compound & space group & theory & result \\
\hline
ZrFeRhSi2 & I-4m2 & r²SCAN & V$_{zz}$(Rh) 3.03 ×10²¹ V/m²; EFG asymmetry (Rh) 0.26; V$_{zz}$(Si) 1.02 ×10²¹ V/m²; EFG asymmetry (Si) 0.60 \\
tetragonal BaPdZn$_2$Ga & P4/mmm, No. 123 & r²SCAN & V$_{zz}$(Ba) 0.14 ×10²¹ V/m²; EFG asymmetry (Ba) 0.00; magnitude of the Ba quadrupole coupling constant 0.804 MHz; highest ν$_{NQR}$(Ba) 0.402 MHz; V$_{zz}$(Pd) 0.91 ×10²¹ V/m²; EFG asymmetry (Pd) 0.00 \\
kröhnkite-type Na$_2$Cd(SO$_4$)$_2$·2H$_2$O & - & r²SCAN & V$_{zz}$(S) -1.21 ×10²¹ V/m²; EFG asymmetry (S) 0.55; magnitude of the S quadrupole coupling constant 2.04 MHz; highest ν$_{NQR}$(S) 1.07 MHz \\
rhombohedral La$_6$ReO$_{12}$ & R-3, No. 148 & r²SCAN & V$_{zz}$(La) -19.6 ×10²¹ V/m²; EFG asymmetry (La) 0.56; magnitude of the La quadrupole coupling constant 97.5 MHz; highest ν$_{NQR}$(La) 20.2 MHz; V$_{zz}$(Re) -20.6 ×10²¹ V/m²; EFG asymmetry (Re) 0.00 \\